DFT results

1. LaMg2H7 [P41212]: r²SCAN isochoric heat capacity CV at T = 50 K 17 J/(mol K), isochoric heat capacity CV at T = 100 K 44 J/(mol K), isochoric heat capacity CV at T = 200 K 79 J/(mol K), isochoric heat capacity CV at T = 298 K 113 J/(mol K), isochoric heat capacity CV at T = 600 K 188 J/(mol K), isochoric heat capacity CV at T = 1000 K 223 J/(mol K)
2. AuScS2 [#166]: r²SCAN isochoric heat capacity CV at T = 50 K 30.0 J/(mol K), isochoric heat capacity CV at T = 100 K 54.8 J/(mol K), isochoric heat capacity CV at T = 200 K 81.2 J/(mol K), isochoric heat capacity CV at T = 298 K 90.0 J/(mol K), isochoric heat capacity CV at T = 600 K 97.2 J/(mol K), isochoric heat capacity CV at T = 1000 K 98.8 J/(mol K)
3. (HNO3)(XeF2) [Pnma]: r2SCAN+rVV10 isochoric heat capacity CV at T = 50 K 49.6 J/(mol K), isochoric heat capacity CV at T = 100 K 83.2 J/(mol K), isochoric heat capacity CV at T = 200 K 112.0 J/(mol K), isochoric heat capacity CV at T = 298 K 131.2 J/(mol K), isochoric heat capacity CV at T = 600 K 163.2 J/(mol K), isochoric heat capacity CV at T = 1000 K 180.0 J/(mol K)
4. Cs3Ta(O2)4 [#121]: r²SCAN isochoric heat capacity CV at T = 50 K 92 J/(mol K), isochoric heat capacity CV at T = 100 K 145 J/(mol K), isochoric heat capacity CV at T = 200 K 208 J/(mol K), isochoric heat capacity CV at T = 298 K 241 J/(mol K), isochoric heat capacity CV at T = 600 K 280 J/(mol K), isochoric heat capacity CV at T = 1000 K 292 J/(mol K)
5. TaNbO5 [#9]: r²SCAN isochoric heat capacity CV at T = 50 K 22.4 J/(mol K), isochoric heat capacity CV at T = 100 K 56.7 J/(mol K), isochoric heat capacity CV at T = 200 K 105.0 J/(mol K), isochoric heat capacity CV at T = 298 K 130.9 J/(mol K), isochoric heat capacity CV at T = 600 K 159.6 J/(mol K), isochoric heat capacity CV at T = 1000 K 168.7 J/(mol K)
6. BaCoRuO6 [#149]: r2SCAN+U isochoric heat capacity CV at T = 50 K 32.4 J/(mol K), isochoric heat capacity CV at T = 100 K 68.4 J/(mol K), isochoric heat capacity CV at T = 200 K 129.6 J/(mol K), isochoric heat capacity CV at T = 298 K 166.5 J/(mol K), isochoric heat capacity CV at T = 600 K 206.1 J/(mol K), isochoric heat capacity CV at T = 1000 K 217.8 J/(mol K)
7. Rb2PdP2 [#63]: r2SCAN+rVV10 isochoric heat capacity CV at T = 50 K 56.5 J/(mol K), isochoric heat capacity CV at T = 100 K 87.0 J/(mol K), isochoric heat capacity CV at T = 200 K 109.5 J/(mol K), isochoric heat capacity CV at T = 298 K 117.0 J/(mol K), isochoric heat capacity CV at T = 600 K 122.5 J/(mol K), isochoric heat capacity CV at T = 1000 K 124.0 J/(mol K)
8. BaMn(SeO4)2 [#148]: r2SCAN+U isochoric heat capacity CV at T = 50 K 58 J/(mol K), isochoric heat capacity CV at T = 100 K 118 J/(mol K), isochoric heat capacity CV at T = 200 K 186 J/(mol K), isochoric heat capacity CV at T = 298 K 224 J/(mol K), isochoric heat capacity CV at T = 600 K 272 J/(mol K), isochoric heat capacity CV at T = 1000 K 289 J/(mol K)
9. C10H10MnN8O6 [#2]: r2SCAN+rVV10 isochoric heat capacity CV at T = 50 K 70 J/(mol K), isochoric heat capacity CV at T = 100 K 150 J/(mol K), isochoric heat capacity CV at T = 200 K 262 J/(mol K), isochoric heat capacity CV at T = 298 K 364 J/(mol K), isochoric heat capacity CV at T = 600 K 581 J/(mol K), isochoric heat capacity CV at T = 1000 K 710 J/(mol K)
10. HfZr2Ni4Sb4 [#121]: r²SCAN isochoric heat capacity CV at T = 50 K 68 J/(mol K), isochoric heat capacity CV at T = 100 K 170 J/(mol K), isochoric heat capacity CV at T = 200 K 240 J/(mol K), isochoric heat capacity CV at T = 298 K 258 J/(mol K), isochoric heat capacity CV at T = 600 K 271 J/(mol K), isochoric heat capacity CV at T = 1000 K 273 J/(mol K)
11. AgCuF4 [#14]: r²SCAN isochoric heat capacity CV at T = 50 K 33.0 J/(mol K), isochoric heat capacity CV at T = 100 K 73.2 J/(mol K), isochoric heat capacity CV at T = 200 K 115.2 J/(mol K), isochoric heat capacity CV at T = 298 K 131.4 J/(mol K), isochoric heat capacity CV at T = 600 K 144.6 J/(mol K), isochoric heat capacity CV at T = 1000 K 147.6 J/(mol K)
12. ZnSnSbP [Cc]: r2SCAN+rVV10 isochoric heat capacity CV at T = 50 K 33.2 J/(mol K), isochoric heat capacity CV at T = 100 K 62.0 J/(mol K), isochoric heat capacity CV at T = 200 K 85.6 J/(mol K), isochoric heat capacity CV at T = 298 K 92.8 J/(mol K), isochoric heat capacity CV at T = 600 K 98.0 J/(mol K), isochoric heat capacity CV at T = 1000 K 99.2 J/(mol K)
13. Na2Pd3O4 [#71]: r²SCAN isochoric heat capacity CV at T = 50 K 26.1 J/(mol K), isochoric heat capacity CV at T = 100 K 80.1 J/(mol K), isochoric heat capacity CV at T = 200 K 148.5 J/(mol K), isochoric heat capacity CV at T = 298 K 181.8 J/(mol K), isochoric heat capacity CV at T = 600 K 211.5 J/(mol K), isochoric heat capacity CV at T = 1000 K 219.6 J/(mol K)
14. trirutile-type NiTa2O6: r2SCAN+U isochoric heat capacity CV at T = 50 K 26.1 J/(mol K), isochoric heat capacity CV at T = 100 K 68.4 J/(mol K), isochoric heat capacity CV at T = 200 K 134.1 J/(mol K), isochoric heat capacity CV at T = 298 K 169.2 J/(mol K), isochoric heat capacity CV at T = 600 K 207.0 J/(mol K), isochoric heat capacity CV at T = 1000 K 217.8 J/(mol K)
15. Na2Mg2FeH8 [#55]: r²SCAN isochoric heat capacity CV at T = 50 K 25 J/(mol K), isochoric heat capacity CV at T = 100 K 70 J/(mol K), isochoric heat capacity CV at T = 200 K 126 J/(mol K), isochoric heat capacity CV at T = 298 K 165 J/(mol K), isochoric heat capacity CV at T = 600 K 243 J/(mol K), isochoric heat capacity CV at T = 1000 K 286 J/(mol K)
16. Ca2BiCrO6 [#11]: r2SCAN+U isochoric heat capacity CV at T = 50 K 27 J/(mol K), isochoric heat capacity CV at T = 100 K 82 J/(mol K), isochoric heat capacity CV at T = 200 K 162 J/(mol K), isochoric heat capacity CV at T = 298 K 200 J/(mol K), isochoric heat capacity CV at T = 600 K 235 J/(mol K), isochoric heat capacity CV at T = 1000 K 244 J/(mol K)
17. CaY2O4 [#63]: r²SCAN isochoric heat capacity CV at T = 50 K 20.3 J/(mol K), isochoric heat capacity CV at T = 100 K 60.2 J/(mol K), isochoric heat capacity CV at T = 200 K 119.0 J/(mol K), isochoric heat capacity CV at T = 298 K 144.2 J/(mol K), isochoric heat capacity CV at T = 600 K 165.9 J/(mol K), isochoric heat capacity CV at T = 1000 K 171.5 J/(mol K)
18. rhombohedral LaCuO3: r²SCAN isochoric heat capacity CV at T = 50 K 17.0 J/(mol K), isochoric heat capacity CV at T = 100 K 45.5 J/(mol K), isochoric heat capacity CV at T = 200 K 84.5 J/(mol K), isochoric heat capacity CV at T = 298 K 102.5 J/(mol K), isochoric heat capacity CV at T = 600 K 118.5 J/(mol K), isochoric heat capacity CV at T = 1000 K 122.5 J/(mol K)
19. Pb2WO5 [C2/m]: r²SCAN isochoric heat capacity CV at T = 50 K 64.0 J/(mol K), isochoric heat capacity CV at T = 100 K 100.8 J/(mol K), isochoric heat capacity CV at T = 200 K 141.6 J/(mol K), isochoric heat capacity CV at T = 298 K 161.6 J/(mol K), isochoric heat capacity CV at T = 600 K 186.4 J/(mol K), isochoric heat capacity CV at T = 1000 K 194.4 J/(mol K)
20. MnGaCr4S8 [#216]: r²SCAN isochoric heat capacity CV at T = 50 K 48 J/(mol K), isochoric heat capacity CV at T = 100 K 153 J/(mol K), isochoric heat capacity CV at T = 200 K 270 J/(mol K), isochoric heat capacity CV at T = 298 K 309 J/(mol K), isochoric heat capacity CV at T = 600 K 339 J/(mol K), isochoric heat capacity CV at T = 1000 K 346 J/(mol K)
21. Ba3Ta4O12 [#229]: r²SCAN isochoric heat capacity CV at T = 50 K 63 J/(mol K), isochoric heat capacity CV at T = 100 K 167 J/(mol K), isochoric heat capacity CV at T = 200 K 310 J/(mol K), isochoric heat capacity CV at T = 298 K 380 J/(mol K), isochoric heat capacity CV at T = 600 K 446 J/(mol K), isochoric heat capacity CV at T = 1000 K 464 J/(mol K)
22. ScGeSbO6 [#102]: r²SCAN isochoric heat capacity CV at T = 50 K 12.6 J/(mol K), isochoric heat capacity CV at T = 100 K 51.3 J/(mol K), isochoric heat capacity CV at T = 200 K 120.6 J/(mol K), isochoric heat capacity CV at T = 298 K 161.1 J/(mol K), isochoric heat capacity CV at T = 600 K 204.3 J/(mol K), isochoric heat capacity CV at T = 1000 K 216.9 J/(mol K)
23. SrMg3(CO3)4 [R32]: r²SCAN isochoric heat capacity CV at T = 50 K 40 J/(mol K), isochoric heat capacity CV at T = 100 K 126 J/(mol K), isochoric heat capacity CV at T = 200 K 240 J/(mol K), isochoric heat capacity CV at T = 298 K 306 J/(mol K), isochoric heat capacity CV at T = 600 K 410 J/(mol K), isochoric heat capacity CV at T = 1000 K 458 J/(mol K)
24. Sr2SiO4 [#70]: r²SCAN isochoric heat capacity CV at T = 50 K 25.2 J/(mol K), isochoric heat capacity CV at T = 100 K 63.0 J/(mol K), isochoric heat capacity CV at T = 200 K 106.4 J/(mol K), isochoric heat capacity CV at T = 298 K 130.2 J/(mol K), isochoric heat capacity CV at T = 600 K 158.9 J/(mol K), isochoric heat capacity CV at T = 1000 K 168.7 J/(mol K) [measured: Sr2SiO4 (phase not stated): heat capacity 31.262 cal/(mol K) (298 K)]
25. Er2Rh3Si [R-3m]: r²SCAN isochoric heat capacity CV at T = 50 K 53.4 J/(mol K), isochoric heat capacity CV at T = 100 K 102.6 J/(mol K), isochoric heat capacity CV at T = 200 K 133.2 J/(mol K), isochoric heat capacity CV at T = 298 K 141.6 J/(mol K), isochoric heat capacity CV at T = 600 K 147.6 J/(mol K), isochoric heat capacity CV at T = 1000 K 148.8 J/(mol K)
26. 1T-SnSe2 [P-3m1]: r2SCAN+rVV10 isochoric heat capacity CV at T = 50 K 27.0 J/(mol K), isochoric heat capacity CV at T = 100 K 53.4 J/(mol K), isochoric heat capacity CV at T = 200 K 68.4 J/(mol K), isochoric heat capacity CV at T = 298 K 71.7 J/(mol K), isochoric heat capacity CV at T = 600 K 74.1 J/(mol K), isochoric heat capacity CV at T = 1000 K 74.4 J/(mol K) [measured: heat capacity 76.7 J/(mol K) (298.15 K)]
27. Ag3SeO3F3 [R3]: r²SCAN isochoric heat capacity CV at T = 50 K 78 J/(mol K), isochoric heat capacity CV at T = 100 K 133 J/(mol K), isochoric heat capacity CV at T = 200 K 190 J/(mol K), isochoric heat capacity CV at T = 298 K 215 J/(mol K), isochoric heat capacity CV at T = 600 K 239 J/(mol K), isochoric heat capacity CV at T = 1000 K 245 J/(mol K)
28. MnAsSe4 [#12]: r2SCAN+rVV10 isochoric heat capacity CV at T = 50 K 46.2 J/(mol K), isochoric heat capacity CV at T = 100 K 99.6 J/(mol K), isochoric heat capacity CV at T = 200 K 133.2 J/(mol K), isochoric heat capacity CV at T = 298 K 142.2 J/(mol K), isochoric heat capacity CV at T = 600 K 147.6 J/(mol K), isochoric heat capacity CV at T = 1000 K 148.8 J/(mol K)
29. Tb2O2S [P-3m1]: r²SCAN isochoric heat capacity CV at T = 50 K 20.5 J/(mol K), isochoric heat capacity CV at T = 100 K 52.0 J/(mol K), isochoric heat capacity CV at T = 200 K 89.5 J/(mol K), isochoric heat capacity CV at T = 298 K 105.5 J/(mol K), isochoric heat capacity CV at T = 600 K 119.5 J/(mol K), isochoric heat capacity CV at T = 1000 K 122.5 J/(mol K)
30. Ca3Mn2Si3O12 [#88]: r2SCAN+U isochoric heat capacity CV at T = 50 K 26 J/(mol K), isochoric heat capacity CV at T = 100 K 112 J/(mol K), isochoric heat capacity CV at T = 200 K 260 J/(mol K), isochoric heat capacity CV at T = 298 K 346 J/(mol K), isochoric heat capacity CV at T = 600 K 446 J/(mol K), isochoric heat capacity CV at T = 1000 K 478 J/(mol K)
31. ErNiSi3 [Cmmm]: r²SCAN isochoric heat capacity CV at T = 50 K 21.5 J/(mol K), isochoric heat capacity CV at T = 100 K 57.0 J/(mol K), isochoric heat capacity CV at T = 200 K 94.5 J/(mol K), isochoric heat capacity CV at T = 298 K 109.0 J/(mol K), isochoric heat capacity CV at T = 600 K 120.5 J/(mol K), isochoric heat capacity CV at T = 1000 K 123.0 J/(mol K)
32. ordered HgGe0.5Si0.5As2 [#82]: r2SCAN+rVV10 isochoric heat capacity CV at T = 50 K 36.4 J/(mol K), isochoric heat capacity CV at T = 100 K 63.2 J/(mol K), isochoric heat capacity CV at T = 200 K 86.0 J/(mol K), isochoric heat capacity CV at T = 298 K 92.8 J/(mol K), isochoric heat capacity CV at T = 600 K 98.0 J/(mol K), isochoric heat capacity CV at T = 1000 K 99.2 J/(mol K)